Calculated properties

Task: estimate the r²SCAN result for Ba2Cd3AuGe4 [C222].
Answer: lowest zone-center optical phonon frequency (negative if imaginary) 20.53 cm^-1